DFT results

Ca2Pd3In (R-3m); r2SCAN; volume of the unit cell (hexagonal axes) 364.6 Å³; number of formula units Z 3